Simulation summary

antiperovskite PdMn<sub>3</sub>N (space group Pm-3m)
functional: DFT-r2SCAN
net magnetic moment μ: 0.00 μB/atom

Al<sub>3</sub>Si<sub>4</sub>Sb<sub>3</sub> (space group Pca2<sub>1</sub>)
functional: r2SCAN+rVV10
net magnetic moment μ: 0.00 μB/atom

Fe<sub>5</sub>VSc<sub>3</sub> (space group C2/c)
functional: DFT-r2SCAN
net magnetic moment μ: 0.67 μB/atom

Al<sub>2</sub>PbMn (space group I4/mmm)
functional: DFT-r2SCAN
net magnetic moment μ: 0.94 μB/atom